## AlIn$_2$ScO$_6$ in C2/m, No. 12
r2SCAN results
volume: 11 A^3/atom